DFT results

Calculations on Mo4Al3Ge5 (P3212) with r²SCAN yield a calculated E_gap of 0.00 eV.